First-principles data

Calculations on Zr2Rh3Si (R-3m) with r2SCAN yield a density of 9.05 g/cm³, a cohesive energy of 6.33 eV/atom and a states at Fermi level of 0.52 per eV per atom.